Computed values

AsBInSb (space group R3m, rhombohedral) by GGA-PBEsol => unit cell volume (hexagonal axes, Z = 3) 272.2 Å³
HfNb$_2$P (hafnium niobium phosphide) (space group Cmcm, orthorhombic) by r²SCAN => unit cell volume (Z = 4) 278.9 Å³, volume per atom 17.43 Å³
SiGe5N8 (space group Pm) by SCAN => volume of the conventional unit cell 170.3 Å³, number of formula units Z 1
Ca6SiGeO2 (space group P4/mmm) by SevenNet-l3i5 (machine-learned potential) => volume of the conventional unit cell 211.7 Å³, number of atoms in the cell 10
Br$_5$ILu$_2$ (space group Fdd2, orthorhombic) by r²SCAN => conventional cell volume 2316 Å³, number of atoms in the cell 64
KBiCl$_6$ (potassium bismuth chloride) (space group R$\bar{3}$m, rhombohedral) by r²SCAN => cell volume (hexagonal axes) 810.0 Å³, number of formula units Z 3
CsHPO3 (space group P-1) by r2SCAN+rVV10 => volume of the conventional unit cell 216.4 Å³, number of atoms in the cell 12, volume per atom 18.03 Å³
gallium nitride (GaN) (space group Cmc2$_1$, orthorhombic) by GGA-PBEsol => volume of the conventional unit cell (Z = 4) 90.88 Å³
Li2Al2SSe3 (space group C2) by r²SCAN => conventional cell volume (16 atoms) 356.8 Å³, volume per atom 22.30 Å³
NaPS$_3$ (space group Cm, monoclinic) by HSE => unit cell volume (Z = 2) 227.6 Å³, volume per atom 22.76 Å³
zinc-blende InSb (space group F-43m) by PET-MAD-S 1.6+D3(BJ) (machine-learned potential) => volume of the conventional unit cell (8 atoms) 275.4 Å³, volume per atom 34.42 Å³
ZnGaNO (space group Pca21) by r2SCAN+rVV10 => volume of the conventional unit cell 184.3 Å³, number of formula units Z 4, volume per atom 11.52 Å³
KBiTi$_2$O$_6$ (potassium bismuth titanium oxide) (space group P4mm, tetragonal) by r²SCAN => volume of the unit cell 127.3 Å³, number of formula units Z 1, volume per atom 12.73 Å³
intermetallic HfTiNbSn (space group P4mm, tetragonal) by SOGGA => cell volume (4 atoms) 75.14 Å³
Mn3CoGa4 (space group P4/mmm) by GGA-PBEsol => volume of the conventional unit cell (Z = 1) 100.9 Å³
intermetallic SrPdCu$_4$ (space group P$\bar{6}$m2, hexagonal) by optB86b-vdW => unit cell volume 97.83 Å³, number of atoms in the cell 6, volume per atom 16.30 Å³